trigonal cobalt in P-3m1
functional: r²SCAN
cell volume V (5 atoms): 53.70 Å³

ErCuIn in P-62m
functional: r²SCAN
cell volume V (Z = 3): 182.5 Å³
volume per atom: 20.28 Å³

tetragonal Hg2SnSe4 in I-4
functional: MACE-MPA-0+D3(BJ) (machine-learned potential)
cell volume V (14 atoms): 395.0 Å³

InGaS2 in Cm
functional: rev-vdW-DF2
cell volume V (8 atoms): 177.2 Å³
volume per atom: 22.15 Å³